{"formula": "cubic YCu6O8Br", "sg": "No. 225", "xc": "DFT (r2SCAN)", "states at the Fermi level [per eV per atom]": 0.11}
{"formula": "Ce4PdO9", "sg": "Fmmm", "case": "(133) surface", "xc": "DFT (r2SCAN)", "remark": "with the H2O split", "adsorption energy of H2O on a metal or metalloid ion [eV]": -1.52, "adsorption energy of H2O on a metal or metalloid ion less that of NH3 [eV]": 0.40}
{"formula": "HgCd7Te8", "sg": "F-43m", "xc": "DFT (r2SCAN)", "remark": "signs depend on the cell's orientation", "second-harmonic coefficient (d14) [pm/V]": -102}
{"formula": "beta-Ga2O3", "sg": "C2/m", "case": "Al on Ga's site next to Ge on Ga's site", "xc": "PBE0", "binding energy (positive if they attract) (Al_Ga(0) + Ge_Ga(+1) → Al_Ga–Ge_Ga(+1)) [eV]": 0.01}
{"formula": "monoclinic K2PbCdF6", "sg": "No. 14", "xc": "DFT (r2SCAN)", "mean Bader charge (K) [e]": 0.89, "mean Bader charge (Pb) [e]": 1.59, "mean Bader charge (Cd) [e]": 1.49, "mean Bader charge (F) [e]": -0.81}
{"formula": "orthorhombic Cs2ScTe3", "sg": "No. 63", "xc": "r2SCAN+rVV10", "states at Fermi level with spin-orbit coupling [per eV per atom]": 0.09}
{"formula": "orthorhombic Sr7ZrN6", "sg": "No. 60", "xc": "DFT (r2SCAN)", "energy above hull [meV/atom]": 28, "cohesive energy [eV/atom]": 4.30, "density [g/cm³]": 4.60}
{"formula": "hexagonal AmZn5", "sg": "No. 191", "xc": "DFT (r2SCAN)", "resistivity times mean free path along worst axis [×10⁻¹⁶ Ω m²]": 17.4}